Computed values

tetragonal Sn2YMg in P4/mmm | r²SCAN | conventional cell volume: 98.62 Å³ | number of atoms in the cell: 4 | volume per atom: 24.66 Å³